According to revPBE, orthorhombic Hf$_3$SiO$_8$ (space group Immm) has a conventional cell volume (Z = 2) of 281.1 Å³.
At the r²SCAN level, tetragonal Ta$_4$AlGe (space group I422) shows a unit cell volume of 202.1 Å³ and a number of atoms in the cell of 12.
According to r²SCAN, rhombohedral Sr$_2$AlTa$_3$O$_{11}$ (space group R$\bar{3}$c) has a unit-cell volume (hexagonal axes) of 1200 Å³, a number of atoms in the cell of 102 and a volume per atom of 11.76 Å³.
According to revTPSS, Rh2GaGe (space group Fm-3m) has a unit cell volume (16 atoms) of 219.7 Å³.
According to LDA, tetragonal Au$_2$Cu$_2$InSn (space group I4mm) has a volume of the unit cell (Z = 2) of 206.2 Å³ and a volume per atom of 17.18 Å³.
According to GGA-PBEsol, monoclinic KNbO$_3$ (space group P2$_1$/c) has a unit cell volume (40 atoms) of 635.6 Å³.
At the GGA-PBEsol level, trigonal Cs$_3$Sr$_2$PbCl$_9$ (space group P$\bar{3}$m1) shows a volume of the conventional unit cell of 531.9 Å³, a number of formula units Z of 1 and a volume per atom of 35.46 Å³.
According to rev-vdW-DF2, NH4OF5 (space group Fmm2) has a unit cell volume (Z = 4) of 538.6 Å³.